First-principles data

Crystal & Symmetry & Functional & Volume of the unit cell (hexagonal axes) [Å³] & Number of formula units Z \\
\hline
Sr2HfSnN4 & R-3m & r2SCAN meta-GGA & 344.2 & 3 \\